DFT results

r²SCAN gives BaCa₉Ir₂₀ [P3̄m1] a unit-cell volume of 1077 Å³ and a number of formula units Z of 2.
MACE-MPA-0 (machine-learned potential) gives Ca₃HfGeO₇ [I4mm] a unit-cell volume of 311.9 Å³ and a number of formula units Z of 2.